Computed values

crystal; symmetry; theory; remark; Pugh's ductility index (B/G); longitudinal speed of sound [km/s]; transverse sound velocity [km/s]; Debye velocity [km/s]; Debye temperature (Θ_D) [K]; κ_min [W/m-K]
tetragonal CrPt2 intermetallic; I4/mmm; r2SCAN meta-GGA; metallic, and in good metals electrons carry most of the heat; 2.04; 4.67; 2.54; 2.84; 346; 0.91
monoclinic C16H16N6O8; C2; r2SCAN+rVV10; -; 2.68; 4.10; 2.05; 2.30; 324; 1.0
delafossite CuLaO2; R-3m; r2SCAN meta-GGA; -; 3.96; 5.18; 2.25; 2.54; 288; 0.78
monoclinic scandium gallium aluminum sulfide (ScGaAl2S6); C2/c; r2SCAN meta-GGA; -; 2.53; 6.23; 3.17; 3.56; 388; 0.94